With r²SCAN, we obtain for orthorhombic Y3O2N (#62) a field gradient Vzz (N) of -0.11 ×10²¹ V/m², a field gradient's asymmetry (N) of 0.60, a quadrupole coupling size (N) of 0.052 MHz and a highest NQR line (N) of 0.047 MHz.

Calculations on rhombohedral Al2O3(0001) on orthorhombic PtF4(100) with r2SCAN+rVV10 with HSE06 band edges yield a valence offset (film less substrate) of 0.94 eV and a conduction offset (film less substrate) of 5.84 eV.

Calculations on VSn2 on AlN(0001) with r2SCAN with HSE06 band edges (remark: this method failed its lab check) yield an electron barrier of 0.91 eV and a hole barrier of 4.70 eV.

With PBEsol, we obtain for orthorhombic strontium silver aluminum silicide (SrAgAl2Si) (#44) (remark: doubtful: it relaxed to a cell whose proportions differ from the given one's by over 8%) a density of states within about 0.4 eV of the Fermi level of 0.228 states/eV per atom.